Simulation summary

trigonal CaCd<sub>2</sub>As<sub>2</sub>(0001)/tetragonal Rb<sub>2</sub>CaH<sub>4</sub>(001) heterojunction | r2SCAN+rVV10 with HSE06 band edges | valence band offset of the film with respect to the substrate: 3.24 eV | conduction band offset of the film with respect to the substrate: -0.28 eV
F-43m ZnSe(100) on P213 ZrOS(100), fit 2 | r2SCAN+rVV10 with HSE06 band edges | valence band offset of the film with respect to the substrate: 1.39 eV | conduction band offset of the film with respect to the substrate: 0.245 eV
orthorhombic LaInO<sub>3</sub>(110)/hexagonal InGaO<sub>3</sub>(0001) heterojunction | r2SCAN+rVV10 with HSE06 band edges | valence band offset of the film with respect to the substrate: 0.14 eV | conduction band offset of the film with respect to the substrate: 1.19 eV
rhombohedral AgScO<sub>2</sub>(11-20)/tetragonal HfO<sub>2</sub>(101) heterojunction | r2SCAN+rVV10 with HSE06 band edges | valence band offset of the film with respect to the substrate: 1.94 eV | conduction band offset of the film with respect to the substrate: -0.842 eV
P-421m BaS3(001) on Fm-3m PbSe(100) | r2SCAN+rVV10 with HSE06 band edges | valence band offset of the film with respect to the substrate: -1.82 eV
Fd-3m La2Hf2O7(110) on F-43m SiC(110) | r2SCAN+rVV10 with HSE06 band edges | valence band offset of the film with respect to the substrate: -1.37 eV | conduction band offset of the film with respect to the substrate: 2.31 eV
trigonal La<sub>2</sub>O<sub>3</sub>(01-11)/orthorhombic Sc<sub>2</sub>S<sub>3</sub>(001) heterojunction | r2SCAN+rVV10 with HSE06 band edges | valence band offset of the film with respect to the substrate: -1.12 eV | conduction band offset of the film with respect to the substrate: 2.22 eV
hexagonal BN(0001)/LiCoO₂(0001) heterointerface | r2SCAN+rVV10 with HSE06 band edges | valence band offset of the film with respect to the substrate: -2.12 eV | conduction band offset of the film with respect to the substrate: -0.852 eV
F-43m GaAs(100) on P4mm PbTiO3(100) | r2SCAN+rVV10 with HSE06 band edges | valence band offset of the film with respect to the substrate: 1.82 eV | conduction band offset of the film with respect to the substrate: 0.27 eV
orthorhombic LaScO<sub>3</sub>(001)/cubic BaSnO<sub>3</sub>(110) heterojunction | HSE06 (remark: this method missed its lab check) | valence band offset of the film with respect to the substrate: 0.43 eV
foordite SnNb<sub>2</sub>O<sub>6</sub>(100)/tetragonal CuInSe<sub>2</sub>(101) heterojunction | r2SCAN+rVV10 with HSE06 band edges | valence band offset of the film with respect to the substrate: -0.546 eV | conduction band offset of the film with respect to the substrate: 1.19 eV
BaGeF₆ (112̄0)/BaSnF₆ (112̄0) heterointerface | r2SCAN+rVV10 with HSE06 band edges | valence band offset of the film with respect to the substrate: 0.616 eV | conduction band offset of the film with respect to the substrate: 1.42 eV
rhombohedral ZnCO<sub>3</sub>(10-14)/orthorhombic GeSe(100) heterojunction | r2SCAN+rVV10 with HSE06 band edges | valence band offset of the film with respect to the substrate: -3.30 eV | conduction band offset of the film with respect to the substrate: 1.21 eV
rhombohedral Al<sub>4</sub>C<sub>3</sub>(0001)/hexagonal MoSe<sub>2</sub>(0001) heterojunction, lattice match 2 | r2SCAN+rVV10 with HSE06 band edges | valence band offset of the film with respect to the substrate: 0.556 eV | conduction band offset of the film with respect to the substrate: 1.30 eV
monoclinic La<sub>2</sub>Si<sub>2</sub>O<sub>7</sub>(011)/cubic Si(110) heterojunction | r2SCAN+rVV10 with HSE06 band edges | valence band offset of the film with respect to the substrate: -2.55 eV | conduction band offset of the film with respect to the substrate: 3.28 eV
P-3m1 SrMg2As2(10-11) on P42/mnm FeF2(101) | r2SCAN+rVV10 with HSE06 band edges | valence band offset of the film with respect to the substrate: 0.78 eV | conduction band offset of the film with respect to the substrate: -1.07 eV
zircon-type HfSiO<sub>4</sub>(110)/rock-salt MgO(100) heterojunction | r2SCAN+rVV10 with HSE06 band edges | valence band offset of the film with respect to the substrate: -1.86 eV | conduction band offset of the film with respect to the substrate: -1.26 eV
zinc-blende ZnTe(110)/cubic Lu<sub>2</sub>O<sub>3</sub>(110) heterojunction | r2SCAN+rVV10 with HSE06 band edges | valence band offset of the film with respect to the substrate: 2.43 eV | conduction band offset of the film with respect to the substrate: -1.25 eV
SiO<sub>2</sub>(100) [I-42d]/1:2 ordered perovskite Ba<sub>3</sub>MgNb<sub>2</sub>O<sub>9</sub>(11-20) heterojunction | r2SCAN+rVV10 with HSE06 band edges | valence band offset of the film with respect to the substrate: -1.44 eV | conduction band offset of the film with respect to the substrate: 2.13 eV
tetragonal BaMoO<sub>4</sub>(001)/orthorhombic Bi<sub>2</sub>GeO<sub>5</sub>(100) heterojunction | r2SCAN+rVV10 with HSE06 band edges | valence band offset of the film with respect to the substrate: -0.65 eV
Ibam SiSe2(110) on Pnma CsPbBr3(010) | r2SCAN+rVV10 with HSE06 band edges | valence band offset of the film with respect to the substrate: -0.682 eV
tetragonal CdGeAs<sub>2</sub>(101)/tetragonal CuInSe<sub>2</sub>(101) heterojunction, lattice match 2 | r2SCAN+rVV10 (remark: this method missed its lab check) | valence band offset of the film with respect to the substrate: 0.28 eV | conduction band offset of the film with respect to the substrate: 0.38 eV
tetragonal SnO<sub>2</sub>(100)/cubic KZnF<sub>3</sub>(110) heterojunction | r2SCAN+rVV10 with HSE06 band edges | valence band offset of the film with respect to the substrate: 1.26 eV | conduction band offset of the film with respect to the substrate: -2.27 eV
P4/nmm ThOS(001) on R-3m Ba3P2O8(0001) | r2SCAN+rVV10 with HSE06 band edges | valence band offset of the film with respect to the substrate: -1.07 eV | conduction band offset of the film with respect to the substrate: -6.28 eV
F-43m NbFeSb(110) on P4/nmm LaOF(100) | r2SCAN+rVV10 with HSE06 band edges | valence band offset of the film with respect to the substrate: 3.35 eV | conduction band offset of the film with respect to the substrate: -1.79 eV
orthorhombic BaPbO<sub>3</sub>(001)/cubic SrZrO<sub>3</sub>(110) heterojunction | r2SCAN+rVV10 with HSE06 band edges | valence band offset of the film with respect to the substrate: 0.107 eV | conduction band offset of the film with respect to the substrate: -4.22 eV
monoclinic ZrS<sub>3</sub>(001)/tetragonal InGaAs<sub>2</sub>(100) [zincblende (110)] heterojunction | r2SCAN+rVV10 with HSE06 band edges | valence band offset of the film with respect to the substrate: -1.67 eV | conduction band offset of the film with respect to the substrate: -0.263 eV
orthorhombic InS(010)/rhombohedral KPrTe<sub>2</sub>(10-14) heterojunction, lattice match 2 | r2SCAN+rVV10 with HSE06 band edges (remark: 4f levels left out) | valence band offset of the film with respect to the substrate: -0.468 eV | conduction band offset of the film with respect to the substrate: -0.182 eV
tetragonal Bi<sub>2</sub>O<sub>2</sub>Se(103)/tetragonal AlInP<sub>2</sub>(100) [zincblende (110)] heterojunction | r2SCAN+rVV10 with HSE06 band edges | valence band offset of the film with respect to the substrate: -0.209 eV | conduction band offset of the film with respect to the substrate: -1.45 eV
tetragonal HgCdTe<sub>2</sub>(100) [zincblende (110)]/cubic SrTiO<sub>3</sub>(110) heterojunction | r2SCAN+rVV10 with HSE06 band edges | valence band offset of the film with respect to the substrate: 2.41 eV | conduction band offset of the film with respect to the substrate: -0.50 eV
hexagonal Al<sub>5</sub>C<sub>3</sub>N(0001)/tetragonal BaTiO<sub>3</sub>(100) heterojunction | r2SCAN+rVV10 with HSE06 band edges | valence band offset of the film with respect to the substrate: 2.20 eV | conduction band offset of the film with respect to the substrate: 1.22 eV
Rb₂PtCl₆ (111)/CaF₂ (111) heterointerface | r2SCAN+rVV10 with HSE06 band edges | valence band offset of the film with respect to the substrate: 1.99 eV | conduction band offset of the film with respect to the substrate: -4.49 eV